Within PET-MAD-S 1.6 (machine-learned potential), lead disulfide (space group Pnnm) is found to have a volume of the conventional unit cell (Z = 2) of 168.2 Å³.